TlPbCrCl6 (P312)
functional: r2SCAN+U+rVV10 shifted to the HSE06 gap
refractive index at long wavelengths: 1.95
electronic permittivity: 3.81
refractive index at 589 nm: 2.02
birefringence at long wavelengths: 0.055
birefringence at 589 nm: 0.058
Abbe number: 16